| Crystal | Space group | Theory | Result |
|---|---|---|---|
| Ta-Pd-In compound TaPd$_{6}$In | #123 | DFT (r2SCAN) | conventional cell volume 124.5 Å³; number of formula units Z 1 |
| Ga$_{4}$BAs$_{4}$Sb | #160 | DFT-PBEsol | volume of the conventional unit cell (hexagonal axes, 30 atoms) 659.7 Å³ |
| Sr-Pd compound Sr$_{3}$Pd$_{2}$ | #148 | r2SCAN+rVV10 | unit cell volume (hexagonal axes, 45 atoms) 1368 Å³ |
| strontium yttrium telluride SrY$_{4}$Te$_{5}$ | #166 | PET-OMat-S (machine-learned potential) | unit cell volume (hexagonal axes) 924.0 Å³; number of atoms in the cell 30 |